formula & functional & cell volume [Å³] & number of atoms in the cell & volume per atom [Å³] \\
\hline
cubic perovskite AgMgF$_3$ & LAK & 59.92 & 5 & 11.98 \\